Calculated properties

Calculations on CsCu2Se2 (space group I4/m) with r2SCAN meta-GGA yield a volume of the unit cell (Z = 8) of 1039 Å³.
Calculations on hexagonal delafossite copper scandium oxide with r2SCAN meta-GGA yield a volume of the unit cell (Z = 2) of 101.7 Å³.
With r2SCAN meta-GGA, we obtain for In2Ga2BSb5 (space group I-4m2) a volume of the unit cell of 578.4 Å³ and a number of formula units Z of 2.
With r2SCAN+rVV10, we obtain for PdTa2Se5 (space group Cmcm) a volume of the unit cell (32 atoms) of 737.3 Å³ and a volume per atom of 23.04 Å³.
Calculations on perovskite potassium trifluorozincate with SevenNet-0 (machine-learned potential) yield a volume of the unit cell (5 atoms) of 70.22 Å³ and a volume per atom of 14.04 Å³.
Calculations on N5NaTa3 (space group Cmcm, No. 63) with r2SCAN meta-GGA yield a volume of the unit cell of 423.4 Å³ and a number of atoms in the cell of 36.
Calculations on zircon-type terbium vanadate with r2SCANh yield a volume of the unit cell of 320.2 Å³ and a number of atoms in the cell of 24.
With DFT (PBEsol), we obtain for C2GeN4 (space group Pn-3m, No. 224) a volume of the unit cell (Z = 2) of 324.6 Å³.
With LAK, we obtain for HgP2Ru (space group R3m, No. 160) a volume of the unit cell (hexagonal axes) of 262.2 Å³ and a number of atoms in the cell of 12.
Calculations on barium digermanide (space group P4_332, No. 212) with DFT (PBEsol) yield a volume of the unit cell of 328.1 Å³, a number of formula units Z of 4 and a volume per atom of 27.34 Å³.
With r2SCAN meta-GGA, we obtain for Cr3V5 (space group P4/mmm, No. 123) a volume of the unit cell of 101.0 Å³ and a number of atoms in the cell of 8.
Calculations on LuS4Ta (space group P2/c, No. 13) with r2SCAN meta-GGA yield a volume of the unit cell of 254.5 Å³ and a number of atoms in the cell of 12.
Calculations on MoO5P (space group Cc, No. 9) with r2SCAN+U yield a volume of the unit cell of 346.6 Å³ and a number of formula units Z of 4.
With HISS, we obtain for Nb3Ru (space group P4/mmm, No. 123) a volume of the unit cell (Z = 1) of 66.51 Å³ and a volume per atom of 16.63 Å³.
With r2SCAN meta-GGA, we obtain for Mg2N4SiSr2 (space group P-1, No. 2) a volume of the unit cell of 262.6 Å³, a number of formula units Z of 2 and a volume per atom of 14.59 Å³.
With vdW-DF-C09, we obtain for BaBr2CdO2Pb (space group Cm, No. 8) a volume of the unit cell of 329.3 Å³ and a number of formula units Z of 2.
With r2SCAN+rVV10, we obtain for CsCuK4Sb2 (space group R-3m, No. 166) a volume of the unit cell (hexagonal axes, 24 atoms) of 871.7 Å³.
Calculations on As3Na (space group R-3m, No. 166) with DFT (PBEsol) yield a volume of the unit cell (hexagonal axes, Z = 3) of 396.9 Å³.
With r2SCAN meta-GGA, we obtain for Al3As5MgSi (space group C222_1, No. 20) a volume of the unit cell (Z = 4) of 922.4 Å³.
Calculations on InO10Sr5V2 (space group I4/mmm, No. 139) with PBE+U yield a volume of the unit cell (36 atoms) of 523.1 Å³.
Calculations on C8H8Fe2N8O4S2 (space group P-1, No. 2) with HSE06+D3(BJ) yield a volume of the unit cell (Z = 1) of 397.0 Å³.
Calculations on LaNi6Si4 (space group P-6m2, No. 187) with r2SCAN meta-GGA yield a volume of the unit cell (Z = 1) of 142.9 Å³.
With HISS, we obtain for Ca2Co2Mg (space group C2/m, No. 12) (remark: doubtful) a volume of the unit cell (Z = 2) of 248.9 Å³.
With PET-MAD-S 1.6 (machine-learned potential), we obtain for cobalt diselenide (space group C2/m, No. 12) a volume of the unit cell (18 atoms) of 310.2 Å³.